Simulation summary

| Formula | Symmetry | Theory | Result |
|---|---|---|---|
| TbRe2SiC | Cmcm, No. 63 | r²SCAN | unit cell volume 310.2 Å³; number of formula units Z 4 |
| Na6Cu3Ti2GeO12 | C2/m, No. 12 | r²SCAN+U | unit cell volume 504.0 Å³; number of formula units Z 2 |
| InSi3N5 | P21, No. 4 | r²SCAN | unit cell volume 208.1 Å³; number of formula units Z 2 |
| Mn3FeGe3 | P-6c2, No. 188 | r²SCAN | unit cell volume (Z = 2) 207.2 Å³ |
| Sc2FeOs3 | P63/mmc | r²SCAN | unit cell volume (Z = 2) 192.8 Å³ |
| CuAl5S8 | F-43m | r²SCAN | unit cell volume (56 atoms) 984.1 Å³ |
| YAl3InN5 | Imm2, No. 44 | MACE-MPA-0 (machine-learned potential) | unit cell volume 215.1 Å³; number of atoms in the cell 20 |
| CuCo7 | P4/mmm | MEAM (force field) | unit cell volume (Z = 1) 89.58 Å³; volume per atom 11.20 Å³ |
| Zr6C3N | C2, No. 5 | HSE | unit cell volume 305.8 Å³; number of atoms in the cell 20 |
| ZnGa5 | P4/mmm | r²SCAN | unit cell volume 103.1 Å³; number of formula units Z 1 |
| Ni3In | Pm-3m, No. 221 | GGA-PBE | unit cell volume 52.50 Å³; number of formula units Z 1; volume per atom 13.12 Å³ |
| Ti2TaVS8 | Cmm2, No. 35 | GGA-PBEsol | unit cell volume 448.4 Å³; number of atoms in the cell 24 |
| Mg2SeS5 | C2/c, No. 15 | PET-OMat-S (machine-learned potential) | unit cell volume 680.6 Å³; number of formula units Z 4 |
| BaAg2SiSeS3 | Cm, No. 8 | GGA-PBEsol | unit cell volume 366.5 Å³; number of atoms in the cell 16 |
| PbSc2ZrO6 | I-42m, No. 121 | SevenNet-l3i5 (machine-learned potential) | unit cell volume 257.4 Å³; number of formula units Z 2; volume per atom 12.87 Å³ |
| GaAl3P2Bi2 | R3m, No. 160 | SevenNet-0 (machine-learned potential) | unit cell volume (hexagonal axes, 24 atoms) 634.2 Å³ |
| NbIn3 | Fmmm, No. 69 | HSE12s | unit cell volume 330.0 Å³; number of atoms in the cell 16 |
| Lu2In2GaN5 | R-3m, No. 166 | SevenNet-l3i5 (machine-learned potential) | unit cell volume (hexagonal axes, Z = 3) 376.1 Å³; volume per atom 12.54 Å³ |
| BaV(PO4)2 | C2/m, No. 12 | r²SCAN+U | unit cell volume 325.2 Å³; number of formula units Z 2; volume per atom 13.55 Å³ |
| Ir2NiSi6 | P-3m1, No. 164 | rSCAN | unit cell volume (Z = 1) 131.1 Å³ |
| LiBiCl4 | C2/m | PBE+D3(BJ) | unit cell volume (Z = 2) 307.2 Å³; volume per atom 25.60 Å³ |
| Cd6S4TeSe | Cm, No. 8 | r²SCAN-L | unit cell volume (24 atoms) 663.4 Å³ |
| VMoN2 | P-6m2, No. 187 | PET-OMat-S (machine-learned potential) | unit cell volume 37.68 Å³; number of atoms in the cell 4 |
| Cs2RhOCl5 | Cmcm, No. 63 | r²SCAN+rVV10 | unit cell volume (Z = 4) 981.7 Å³; volume per atom 27.27 Å³ |